Simulation summary

Crystal & Space group & Method & Remark & Result \\
\hline
InBiO₄ & P2₁/c, #14 & DFT (r2SCAN) & - & magnetic moment 0.00 μB/formula unit \\
Ni₈Pd & I4/mmm, #139 & optB88-vdW & - & net magnetic moment 5.27 μB per formula unit \\
Sr₁₆SbSi₇O₃₂ & P1, #1 & r²SCAN0 & the magnetic order is undecided & magnetic moment per formula unit 1.00 μB \\
AlGaSe₃ & P3̄m1, #164 & r²SCAN+rVV10 & - & total magnetic moment 0.00 μB/formula unit \\
Sr3Ta2O7 & I4/mmm & hybrid DFT (HSE06) & - & magnetic moment per formula unit 0.00 μB \\
Sn₂La & Cmmm, #65 & DFT (r2SCAN) & - & magnetic moment 0.00 μB/formula unit \\
BiAgP₂S₆ & P3̄1c, #163 & r²SCAN+rVV10 & - & net magnetic moment 0.00 μB/formula unit \\
AlIr₃Pr₂ & P6₃/mmc, #194 & DFT (r2SCAN) & 4f moments left out & magnetic moment 0.00 μB per formula unit \\
HfMnSn2 & I4/mmm & DFT (r2SCAN) & the magnetic order is undecided & magnetic moment 0.1 μB per formula unit \\
Mg₄LaCa₃ & P4/mmm, #123 & DFT (r2SCAN) & - & magnetic moment per formula unit 0.44 μB \\
IrTaGe & F4̄3m, #216 & r²SCAN+D4 & - & net magnetic moment 0.00 μB per formula unit \\
RbSc(CO3)2 & R-3 & DFT (r2SCAN) & - & net moment per formula unit 0.00 μB \\
Pd7As & Fm-3m & DFT (r2SCAN) & - & net moment m per formula unit 0.81 μB \\
HfCs₂Se₃ & Cmcm, #63 & DFT (PBE) & - & net magnetic moment 0.00 μB/formula unit \\
SnInAu₂Co & P3m1, #156 & DFT (PBE) & another spin order may be lower & magnetic moment 1.57 μB per formula unit \\
α-lithium aluminum hexahydride & - & DFT (r2SCAN) & - & magnetic moment 0.00 μB per formula unit \\
SnSbO₂Cl & I4mm, #107 & HSE06+D3 & - & net moment per formula unit 0.00 μB \\
Fe₂MnCl₈ & C2/m, #12 & r²SCAN+U+rVV10 & the magnetic order is undecided & total spin moment 0.00 μB per formula unit \\
DyClF₂ & P2₁/m, #11 & optB86b-vdW & 4f moments left out & magnetic moment 0.00 μB per formula unit \\
MnCaSiO₄ & Pnma, #62 & r²SCAN+U & - & total magnetic moment per formula unit 0.00 μB \\
Au₂Mg₃Tm & Pmc2₁, #26 & DFT (r2SCAN) & 4f moments left out & net moment 0.00 μB/formula unit \\
K8Sr2W4ReO20(AsO4) & P1 & hybrid DFT (HSE06) & - & net moment m per formula unit 0.00 μB \\
W₄Fe₆V₆Zr₇Hf & R3m, #160 & DFT (r2SCAN) & another spin order may be lower & total magnetic moment 8.53 μB/formula unit \\
matlockite-type SrClF & P4/nmm & r²SCAN+D3 & - & total magnetic moment 0.00 μB per formula unit \\
HfInScS₅ & P6₃mc, #186 & r²SCAN+rVV10 & - & total spin moment per formula unit 0.00 μB \\
PdCs₂BrF₃ & Amm2, #38 & r²SCAN+rVV10 & - & total magnetic moment per formula unit 0.00 μB \\
Sn₂La₃Si & Cmcm, #63 & DFT (r2SCAN) & the magnetic order is undecided & total spin moment 0.67 μB/formula unit \\
Fe2O2(TeO3) & P21/c & r²SCAN+U & - & total spin moment per formula unit 0.00 μB \\
tetrairon nitride & Pm3̄m, #221 & hybrid DFT (HSE06) & - & magnetic moment 10.97 μB per formula unit \\
Mg₄K₃Se₄Br₃ & Pmc2₁, #26 & r²SCANh & - & magnetic moment 0.00 μB per formula unit \\
monoclinic tungsten dioxide & - & revPBE & - & total magnetic moment 0.00 μB per formula unit \\
BeZnSe₂ & Pmc2₁, #26 & HSEsol & - & net moment per formula unit 0.00 μB \\